a-Bi2O3-La2O3-HfO2 (molar ratio 45:21.7:33.3) was studied in r²SCAN+rVV10 (remark: a learned potential made the glass), where its vibrational entropy (300 K) equals 3.24 k_B per atom and its zero-point energy equals 52.4 meV atom⁻¹.
tetragonal AlMn4Hf5 (P4/mmm, #123) was studied in r2SCAN, where its hull distance equals 117 meV atom⁻¹, its E_coh equals 4.93 eV/atom, its DOS at EF equals 0.68 per eV per atom, its unenhanced Sommerfeld coefficient γ equals 15.9 mJ/(mol K²), its ρ_calc equals 11.2 g/cc and its DFT+SOC formation energy equals -0.113 eV/atom.
tetragonal MoNb5 (P4/mmm, #123) was studied in r2SCAN, where its hull distance equals 6 meV atom⁻¹, its E_coh equals 6.34 eV/atom, its DOS at EF equals 1.11 per eV per atom, its unenhanced Sommerfeld coefficient γ equals 15.60 mJ/(mol K²) and its ρ_calc equals 8.84 g/cc.
Within r²SCAN+U, tetragonal CrBaSi4O10 (P4/ncc, #130) is found to have a molar heat capacity at constant volume at 50 K of 54 J/(mol K), a molar heat capacity at constant volume at 100 K of 112 J/(mol K), a molar heat capacity at constant volume at 200 K of 203 J/(mol K), a molar heat capacity at constant volume at 298 K of 261 J/(mol K), a molar heat capacity at constant volume at 600 K of 344 J/(mol K) and a molar heat capacity at constant volume at 1000 K of 376 J/(mol K).
Within r²SCAN+rVV10, 3R-NbSe2 is found to have a molar heat capacity at constant volume at 50 K of 18.3 J/(mol K), a molar heat capacity at constant volume at 100 K of 45.0 J/(mol K), a molar heat capacity at constant volume at 200 K of 64.8 J/(mol K), a molar heat capacity at constant volume at 298 K of 69.9 J/(mol K), a molar heat capacity at constant volume at 600 K of 73.5 J/(mol K) and a molar heat capacity at constant volume at 1000 K of 74.4 J/(mol K). In experiments on NbSe2 (P63/mmc), the heat capacity is 73.52 J/(mol K) (298.15 K).
Within PBEsol+DMFT, monoclinic CuNi2 (C2/c, #15) is found to have a Sommerfeld parameter γ of 43.56 mJ/(mol K²).
Within r2SCAN, orthorhombic Ga3Rh (Cmcm, #63) is found to have a hull distance of 0.0 meV atom⁻¹, an E_coh of 3.94 eV/atom, a DOS at EF of 0.30 per eV per atom, an unenhanced Sommerfeld coefficient γ of 2.88 mJ/(mol K²) and a ρ_calc of 8.33 g/cc.
monoclinic PtNiGe2 (P21/m, #11) was studied in r²SCAN, harmonic, where its r2SCAN ratio of the top to the bottom of the first phonon gap (1 if gapless) equals 1.06, its vibrational zero-point energy at the r²SCAN level equals 29.5 meV atom⁻¹ and its phonon entropy at 298 K calculated with r2SCAN equals 137.6 J/(mol K).
Within r2SCAN, tetragonal ScY2As3 (I4/mmm, #139) is found to have a hull distance of 33 meV atom⁻¹, an E_coh of 5.19 eV/atom, a DOS at EF of 0.09 per eV per atom, an unenhanced Sommerfeld coefficient γ of 1.26 mJ/(mol K²) and a ρ_calc of 5.29 g/cc.
Within r2SCAN, orthorhombic Pb4Sr5 (Pnma, #62) is found to have a hull distance of 29 meV atom⁻¹, an E_coh of 2.94 eV/atom, a DOS at EF of 0.70 per eV per atom, an unenhanced Sommerfeld coefficient γ of 14.76 mJ/(mol K²), a ρ_calc of 6.21 g/cc and a DFT+SOC formation energy of -0.740 eV/atom.
cubic CuNb3N (Pm-3m, #221) (fixed Nb3AuN cell) was studied in PBEsol+DMFT, where its Sommerfeld parameter γ equals 13.385 mJ/(mol K²).
cubic Ni3Ge (Fm-3m, #225) was studied in PBEsol+DMFT, where its Sommerfeld parameter γ equals 8.432 mJ/(mol K²).